Simulation summary

Calculations on W5Si3(110)/Bi2Al4O9(010) with r2SCAN+rVV10 (remark: this method failed a lab check: work of separation) yield a work per unit area to separate the interface into two free surfaces of 1.52 J/m². Calculations on Sr3Ti2O7(001)/Ge(110), fit 2 with r2SCAN+rVV10 yield a work per unit area to separate the interface into two free surfaces of 0.707 J/m², a shortest interfacial contact distance of 1.85 Å and an interface dipole of -3.32 eV. With r2SCAN+rVV10, we obtain for MgF2(101)/CaAl4O7(100) a work per unit area to separate the interface into two free surfaces of 0.940 J/m², a shortest interfacial contact distance of 1.85 Å and an interface dipole of 1.44 eV. Calculations on RbSmSe2(11-20)/BaSnO3(100) with r2SCAN+rVV10 yield a work per unit area to separate the interface into two free surfaces of 1.15 J/m², a shortest interfacial contact distance of 2.30 Å and an interface dipole of -0.196 eV. With r2SCAN+rVV10, we obtain for hexagonal Si3N4(0001)/PbI2(0001) [4H polytype] a work per unit area to separate the interface into two free surfaces of 0.52 J/m², a shortest interfacial contact distance of 2.83 Å and an interface dipole of 1.66 eV. With r2SCAN+rVV10, we obtain for Fm-3m Co2FeSi(100) on P4/nmm NaMgAs(001) (remark: this method failed a lab check: work of separation) a work per unit area to separate the interface into two free surfaces of 0.88 J/m². With r2SCAN+rVV10, we obtain for Cu2CdSnTe4(101)/trigonal Si3N4(10-10) a work per unit area to separate the interface into two free surfaces of 1.33 J/m², a shortest interfacial contact distance of 2.11 Å and an interface dipole of 0.98 eV. With r2SCAN+rVV10, we obtain for Pnma PdGe(011) on R-3 CrGeTe3(0001) (remark: this method failed a lab check: work of separation) a work per unit area to separate the interface into two free surfaces of 0.50 J/m².